DFT results

DFT-r2SCAN gives Mo3AuN (Pm-3m, #221) an imaginary part of the interband dielectric function at 3 eV of 17 and an imaginary part of the interband dielectric function at 5 eV of 8.7. DFT-r2SCAN gives Mg8PdBi2 (C2/m, #12) an imaginary part of the interband dielectric function at 3 eV of 12 and an imaginary part of the interband dielectric function at 5 eV of 3.5. DFT-r2SCAN predicts that Ti2Pd9Au (P4/mmm) has an imaginary part of the interband dielectric function at 3 eV of 21 and an imaginary part of the interband dielectric function at 5 eV of 5.9. DFT-r2SCAN predicts that Sc6Os7Al16 (Fm-3m) has an imaginary part of the interband dielectric function at 0.5 eV of 41, an imaginary part of the interband dielectric function at 0.75 eV of 51, an imaginary part of the interband dielectric function at 1 eV of 38, an imaginary part of the interband dielectric function at 1.25 eV of 36, an imaginary part of the interband dielectric function at 1.5 eV of 28 and an imaginary part of the interband dielectric function at 2 eV of 16. DFT-r2SCAN predicts that Zr2Ir3Si5 (Ibam, #72) has an imaginary part of the interband dielectric function at 3 eV of 17 and an imaginary part of the interband dielectric function at 5 eV of 12. DFT-r2SCAN gives Y4BS3 (Cmmm, #65) an imaginary part of the interband dielectric function at 3 eV of 4.3 and an imaginary part of the interband dielectric function at 5 eV of 5.4. DFT-r2SCAN predicts that Ru2CrSb (Fm-3m) has an imaginary part of the interband dielectric function at 3 eV of 18 and an imaginary part of the interband dielectric function at 5 eV of 10. DFT-r2SCAN gives CaMgGa4 (Immm, #71) an imaginary part of the interband dielectric function at 3 eV of 20 and an imaginary part of the interband dielectric function at 5 eV of 4.4. DFT-r2SCAN predicts that CaY5Ag6 (Cmmm, #65) has an imaginary part of the interband dielectric function at 0.5 eV of 74, an imaginary part of the interband dielectric function at 0.75 eV of 48, an imaginary part of the interband dielectric function at 1 eV of 18, an imaginary part of the interband dielectric function at 1.25 eV of 9.3, an imaginary part of the interband dielectric function at 1.5 eV of 5.8 and an imaginary part of the interband dielectric function at 2 eV of 4.5. DFT-r2SCAN gives Mg2Ir2Ga (P4/mbm) an imaginary part of the interband dielectric function at 0.5 eV of 0.14, an imaginary part of the interband dielectric function at 0.75 eV of 3.2, an imaginary part of the interband dielectric function at 1 eV of 6.8, an imaginary part of the interband dielectric function at 1.25 eV of 6.4, an imaginary part of the interband dielectric function at 1.5 eV of 10 and an imaginary part of the interband dielectric function at 2 eV of 19. r2SCAN+rVV10 predicts that BaP5 (P21/m) has an imaginary part of the interband dielectric function at 3 eV of 6.0 and an imaginary part of the interband dielectric function at 5 eV of 10. DFT-r2SCAN gives NiCuAuZn (Pmmm) an imaginary part of the interband dielectric function at 3 eV of 11 and an imaginary part of the interband dielectric function at 5 eV of 6.0.